{"compound": "La3Zn11", "space_group": "Immm", "method": "r²SCAN", "remark": "metallic, and in good metals electrons carry most of the heat", "K/μ": 2.25, "longitudinal wave speed cL [km/s]": 4.02, "S-wave velocity VS [km/s]": 2.13, "Debye velocity [km/s]": 2.38, "Debye temperature [K]": 264, "κ_min [W m⁻¹ K⁻¹]": 0.64}
{"compound": "Y3PdPtAgIn3", "space_group": "P-6", "method": "r²SCAN", "remark": "metallic, and in good metals electrons carry most of the heat", "K/μ": 2.24, "longitudinal wave speed cL [km/s]": 4.15, "S-wave velocity VS [km/s]": 2.19, "Debye velocity [km/s]": 2.45, "Debye temperature [K]": 260, "κ_min [W m⁻¹ K⁻¹]": 0.60}
{"compound": "NaNiAsO4", "space_group": "R-3", "method": "r²SCAN+U", "K/μ": 2.09, "longitudinal wave speed cL [km/s]": 5.76, "S-wave velocity VS [km/s]": 3.11, "Debye velocity [km/s]": 3.47, "Debye temperature [K]": 436, "κ_min [W m⁻¹ K⁻¹]": 1.2}
{"compound": "C8H18N2S", "space_group": "P-1", "method": "r²SCAN+rVV10", "K/μ": 1.64, "longitudinal wave speed cL [km/s]": 3.74, "S-wave velocity VS [km/s]": 2.17, "Debye velocity [km/s]": 2.41, "Debye temperature [K]": 351, "κ_min [W m⁻¹ K⁻¹]": 1.1}
{"compound": "La2Ni4GaGe3", "space_group": "P-4m2", "method": "r²SCAN", "remark": "metallic, and in good metals electrons carry most of the heat", "K/μ": 2.76, "longitudinal wave speed cL [km/s]": 4.77, "S-wave velocity VS [km/s]": 2.36, "Debye velocity [km/s]": 2.65, "Debye temperature [K]": 306, "κ_min [W m⁻¹ K⁻¹]": 0.80}
{"compound": "Nb2Au", "space_group": "Fmmm", "method": "r²SCAN", "remark": "metallic, and in good metals electrons carry most of the heat", "K/μ": 3.59, "longitudinal wave speed cL [km/s]": 4.53, "S-wave velocity VS [km/s]": 2.04, "Debye velocity [km/s]": 2.30, "Debye temperature [K]": 264, "κ_min [W m⁻¹ K⁻¹]": 0.71}
{"compound": "Zn2TiO4", "space_group": "Fd-3m", "method": "r²SCAN", "K/μ": 2.90, "longitudinal wave speed cL [km/s]": 7.10, "S-wave velocity VS [km/s]": 3.45, "Debye velocity [km/s]": 3.88, "Debye temperature [K]": 523, "κ_min [W m⁻¹ K⁻¹]": 1.6}
{"compound": "CaMnF5", "space_group": "C2/c", "method": "r²SCAN+U", "K/μ": 2.86, "longitudinal wave speed cL [km/s]": 5.90, "S-wave velocity VS [km/s]": 2.88, "Debye velocity [km/s]": 3.24, "Debye temperature [K]": 395, "κ_min [W m⁻¹ K⁻¹]": 1.1}